DFT results

Q: What does PBEsol+DMFT give for ZnNi$_2$CaSr (space group Imm2)?
A: The Sommerfeld coefficient γ is 7.720 mJ/(mol K²).

Task: estimate the PBEsol+DMFT result for RhNiSi3Ge (space group Pm).
Answer: Sommerfeld coefficient γ 3.006 mJ/(mol K²)

Q: What does PBEsol+DMFT give for 2H-niobium disulphide (NbS2) ([1-100], [0001] shear strain component = +6.75%)?
A: The Sommerfeld coefficient γ is 7.809 mJ/(mol K²).
Experiment gives unstrained NbS2 (2H, P63/mmc) a Sommerfeld coefficient of 18 mJ/(mol K²) (approximate value).

Q: What does PBEsol+DMFT give for the (100) surface of V2O3 (space group C2/m) (9.9 Å film)?
A: The Sommerfeld coefficient γ is 8.850 mJ/(mol K²).

Q: What does PBEsol+DMFT give for BiNiZr (space group Cmcm)?
A: The Sommerfeld coefficient γ is 4.428 mJ/(mol K²).

Task: estimate the PBEsol+DMFT result for Al$_2$PtPdSc$_4$ (space group Pmm2).
Answer: Sommerfeld coefficient γ 15.664 mJ/(mol K²)

Q: What does PBEsol+DMFT give for In$_4$Fe$_3$ (space group C2/m) (at 8 gigapascals)?
A: The Sommerfeld coefficient γ is 96.88 mJ/(mol K²).

Task: estimate the PBEsol+DMFT result for the (010) surface plane of IrNb$_8$ (space group Fmmm) (9.7 Å thick).
Answer: Sommerfeld coefficient γ 28.062 mJ/(mol K²)

Task: estimate the PBEsol+DMFT result for GdCo2Ge2 (space group I4/mmm).
Answer: Sommerfeld coefficient γ 9.120 mJ/(mol K²)

Q: What does PBEsol+DMFT give for Ag$_3$Ti (space group Pmmn)?
A: The Sommerfeld coefficient γ is 11.804 mJ/(mol K²).

Q: What does PBEsol+DMFT give for the (10-10) surface plane of Sn$_2$Al$_3$RuSc$_3$ (space group P-62m) (6.0 Å thick)?
A: The Sommerfeld coefficient γ is 17.289 mJ/(mol K²).

Q: What does PBEsol+DMFT give for In$_2$NiAgAu$_2$ (space group C2)?
A: The Sommerfeld coefficient γ is 8.550 mJ/(mol K²).

Q: What does PBEsol+DMFT give for NiCo3Ag3Cu (space group P-4m2)?
A: The Sommerfeld coefficient γ is 211.36 mJ/(mol K²).

Q: What does PBEsol+DMFT give for SnTi$_3$ (space group Pm-3m)?
A: The Sommerfeld coefficient γ is 18.020 mJ/(mol K²).

Q: What does PBEsol+DMFT give for NiCo$_2$Rh (space group P3m1)?
A: The Sommerfeld coefficient γ is 52.96 mJ/(mol K²).

Task: estimate the PBEsol+DMFT result for TiAlO3 (space group R-3, #148) (+1% (0001) biaxial strain).
Answer: Sommerfeld coefficient γ 26.055 mJ/(mol K²)

Task: estimate the PBEsol+DMFT result for CrTa$_3$ (space group P4/mmm) (-2% (100) biaxial strain).
Answer: Sommerfeld coefficient γ 13.352 mJ/(mol K²)

Task: estimate the PBEsol+DMFT result for RuFeV$_2$Ta$_4$ (space group P4/mmm) (m/n superlattice, m = 2, n = 2).
Answer: Sommerfeld coefficient γ 13.680 mJ/(mol K²)

Q: What does PBEsol+DMFT give for CrSc$_2$C$_2$ (space group C2/m)?
A: The Sommerfeld coefficient γ is 10.775 mJ/(mol K²).

Task: estimate the PBEsol+DMFT result for Zn$_2$Pt$_2$IrNiTa$_2$ (space group C222) (-0.8% (001) biaxial strain).
Answer: Sommerfeld coefficient γ 18.024 mJ/(mol K²)

Task: estimate the PBEsol+DMFT result for FeB (iron monoboride) (space group I4$_1$/amd).
Answer: Sommerfeld coefficient γ 31.92 mJ/(mol K²)
In experiments on FeB (Pnma), the Sommerfeld coefficient is 10.33 mJ/(mol K²).

Task: estimate the PBEsol+DMFT result for Heusler AlCo$_2$Ti (space group Fm-3m) (ε_[110] = +1%, uniaxial).
Answer: Sommerfeld coefficient γ 18.964 mJ/(mol K²)

Task: estimate the PBEsol+DMFT result for FeBe3 (space group P4/mmm) (remark: not the ground state).
Answer: Sommerfeld coefficient γ 21.872 mJ/(mol K²)

Task: estimate the PBEsol+DMFT result for MoSe2 (space group P21/m).
Answer: Sommerfeld coefficient γ 1.224 mJ/(mol K²)

Task: estimate the PBEsol+DMFT result for a (001) film of VPt3 (about 9 Å thick ({0001} on the underlying hexagonal axes), with Ni for the outermost Pt).
Answer: Sommerfeld coefficient γ 17.032 mJ/(mol K²)

Task: estimate the PBEsol+DMFT result for Ti$_5$Co$_6$Ta (space group Cmmm) (at 10 gigapascals).
Answer: Sommerfeld coefficient γ 55.80 mJ/(mol K²)

Task: estimate the PBEsol+DMFT result for MoW$_9$Ta$_2$ (space group P-3m1) (-0.8% (11-20) biaxial strain).
Answer: Sommerfeld coefficient γ 9.54 mJ/(mol K²)

Q: What does PBEsol+DMFT give for Zn$_2$Ru$_2$Y$_4$BC (space group P4/mmm) (m/n superlattice, m = 1, n = 1)?
A: The Sommerfeld coefficient γ is 16.55 mJ/(mol K²).

Q: What does PBEsol+DMFT give for ZrRh8 (space group I4/mmm)?
A: The Sommerfeld coefficient γ is 29.223 mJ/(mol K²).

Task: estimate the PBEsol+DMFT result for AlPdRh$_2$ (space group P4/mmm) (in the Rh$_2$CuAl lattice).
Answer: Sommerfeld coefficient γ 10.892 mJ/(mol K²)

Task: estimate the PBEsol+DMFT result for Co2Ag3Al3 (space group P4/mmm) (at 5 GPa).
Answer: Sommerfeld coefficient γ 18.144 mJ/(mol K²)

Task: estimate the PBEsol+DMFT result for CoLaGeN (space group P4/nmm).
Answer: Sommerfeld coefficient γ 4.928 mJ/(mol K²)